Computed values

r2SCAN+U gives FeAuO$_{3}$ (space group C2/m, #12) an unsigned on-site spin magnetic moment (Fe, w/ SOC) of 3.81 Bohr magnetons.

r2SCAN+U predicts that CaCu$_{3}$Fe$_{2}$Sb$_{2}$O$_{12}$ (space group Pn-3, #201) has an unsigned on-site spin magnetic moment (Cu, w/ SOC) of 0.68 Bohr magnetons, an unsigned on-site spin magnetic moment (Fe, w/ SOC) of 4.02 Bohr magnetons and a total m$_{s}$ (with SOC) of 7.00 μB per formula unit.

r2SCAN+U gives Ca$_{2}$AgPuO$_{6}$ (space group C2/m, #12) an unsigned on-site spin magnetic moment (Pu, w/ SOC) of 1.20 Bohr magnetons.

r²SCAN gives Eu3Au (space group Pnma) an unsigned on-site spin magnetic moment (Eu, w/ SOC) of 6.92 Bohr magnetons and a total m$_{s}$ (with SOC) of 22.70 μB per formula unit.

r2SCAN+rVV10 predicts that rock-salt EuTe has an unsigned on-site spin magnetic moment (Eu, w/ SOC) of 6.85 Bohr magnetons and a total m$_{s}$ (with SOC) of 6.98 μB per formula unit.

r²SCAN predicts that PuGeF6 (space group Fm-3m) has an unsigned on-site spin magnetic moment (Pu, w/ SOC) of 3.40 Bohr magnetons.

r²SCAN gives Hf5MnRu4 (space group P4/mmm) an unsigned on-site spin magnetic moment (Mn, w/ SOC) of 0.22 Bohr magnetons and a total m$_{s}$ (with SOC) of 0.12 μB per formula unit.

r2SCAN+U+rVV10 predicts that TlCuMn$_{2}$Cl$_{6}$ (space group C2/c, #15) has an unsigned on-site spin magnetic moment (Mn, w/ SOC) of 4.31 Bohr magnetons.

r²SCAN predicts that CmRuCu (space group Imma, #74) has a Cm-site μ$_{spin}$ magnitude (incl. SO coupling) of 6.61 Bohr magnetons and an unsigned on-site spin magnetic moment (Ru, w/ SOC) of 0.29 Bohr magnetons.

r2SCAN+U predicts that LiIn2NpBr6 (space group P21/c) has an unsigned on-site spin magnetic moment (Np, w/ SOC) of 3.65 Bohr magnetons and a total m$_{s}$ (with SOC) of 3.88 μB per formula unit.

r2SCAN+rVV10 gives Na2BaPuBr8 (space group P2/m) an unsigned on-site spin magnetic moment (Pu, w/ SOC) of 3.83 Bohr magnetons and a total m$_{s}$ (with SOC) of 3.88 μB per formula unit.

r²SCAN gives EuNpN3 (space group Imma) an unsigned on-site spin magnetic moment (Eu, w/ SOC) of 6.26 Bohr magnetons, an unsigned on-site spin magnetic moment (Np, w/ SOC) of 0.94 Bohr magnetons, an unsigned on-site spin magnetic moment (N, w/ SOC) of 0.16 Bohr magnetons and a total m$_{s}$ (with SOC) of 7.15 μB per formula unit.

r²SCAN gives Hf$_{4}$VN$_{4}$ (space group I4/m, #87) an unsigned on-site spin magnetic moment (V, w/ SOC) of 1.31 Bohr magnetons and a total m$_{s}$ (with SOC) of 1.16 μB per formula unit.

r²SCAN predicts that TaVB4 (space group Immm) has an unsigned on-site spin magnetic moment (V, w/ SOC) of 0.74 Bohr magnetons.

r2SCAN+rVV10 predicts that Fe$_{2}$TeSe (space group P4mm, #99) has an unsigned on-site spin magnetic moment (Fe, w/ SOC) of 3.07 Bohr magnetons.

r²SCAN gives HfZrCo (space group Ima2, #46) an unsigned on-site spin magnetic moment (Co, w/ SOC) of 0.79 Bohr magnetons.

r2SCAN+rVV10 predicts that CuNpI$_{6}$ (space group C2/m, #12) has an unsigned on-site spin magnetic moment (Cu, w/ SOC) of 0.32 Bohr magnetons and an unsigned on-site spin magnetic moment (Np, w/ SOC) of 2.99 Bohr magnetons.

r²SCAN predicts that MnNi$_{14}$Sb (space group P4/mmm, #123) has an unsigned on-site spin magnetic moment (Mn, w/ SOC) of 3.63 Bohr magnetons and a total m$_{s}$ (with SOC) of 11.59 μB per formula unit.

r2SCAN+U predicts that TlPuSn$_{2}$Cl$_{8}$ (space group P-1, #2) has an unsigned on-site spin magnetic moment (Pu, w/ SOC) of 4.55 Bohr magnetons and a total m$_{s}$ (with SOC) of 4.85 μB per formula unit.

r²SCAN gives Ni6ZnSb (space group P-6m2) an unsigned on-site spin magnetic moment (Ni, w/ SOC) of 0.27 Bohr magnetons.

r²SCAN predicts that PuAgZnAs$_{2}$ (space group P3m1, #156) has an unsigned on-site spin magnetic moment (Pu, w/ SOC) of 4.67 Bohr magnetons and a total m$_{s}$ (with SOC) of 4.85 μB per formula unit.

r2SCAN+rVV10 gives La$_{8}$SnBi$_{5}$ (space group I-4, #82) an unsigned on-site spin magnetic moment (La, w/ SOC) of 0.25 Bohr magnetons and a total m$_{s}$ (with SOC) of 4.59 μB per formula unit.

r2SCAN+rVV10 predicts that Rb$_{2}$CmBr$_{6}$ (space group P-3m1, #164) has a Cm-site μ$_{spin}$ magnitude (incl. SO coupling) of 6.34 Bohr magnetons and a total m$_{s}$ (with SOC) of 5.91 μB per formula unit.

r²SCAN predicts that Li4AlIrO6 (space group C2) has an unsigned on-site spin magnetic moment (Ir, w/ SOC) of 0.73 Bohr magnetons and a total m$_{s}$ (with SOC) of 1.73 μB per formula unit.

r2SCAN+rVV10 gives Tl2CrZr2Se6 (space group C2/m) an unsigned on-site spin magnetic moment (Cr, w/ SOC) of 3.37 Bohr magnetons.

r2SCAN+U gives PbCoHBP$_{2}$O$_{9}$ (space group P-1, #2) an unsigned on-site spin magnetic moment (Co, w/ SOC) of 2.63 Bohr magnetons.

r²SCAN gives V$_{2}$Te$_{3}$ (space group R-3c, #167) an unsigned on-site spin magnetic moment (V, w/ SOC) of 2.17 Bohr magnetons, an unsigned on-site spin magnetic moment (Te, w/ SOC) of 0.19 Bohr magnetons and a total m$_{s}$ (with SOC) of 4.11 μB per formula unit.

r2SCAN+U predicts that vistepite (Mn$_{4}$SnH$_{2}$Si$_{4}$B$_{2}$O$_{18}$) has an unsigned on-site spin magnetic moment (Mn, w/ SOC) of 4.23 Bohr magnetons.

r2SCAN+U gives CdCoPuO6 (space group P-31c) an unsigned on-site spin magnetic moment (Pu, w/ SOC) of 1.17 Bohr magnetons.

r²SCAN gives BaPtSbO6 (space group P312) an unsigned on-site spin magnetic moment (Pt, w/ SOC) of 0.29 Bohr magnetons and a total m$_{s}$ (with SOC) of 0.91 μB per formula unit.

r2SCAN+U predicts that MnTeO3 (space group Pnma) has an unsigned on-site spin magnetic moment (Mn, w/ SOC) of 4.26 Bohr magnetons.

r²SCAN predicts that VPd$_{2}$Au (space group Pmmm, #47) has an unsigned on-site spin magnetic moment (V, w/ SOC) of 1.85 Bohr magnetons.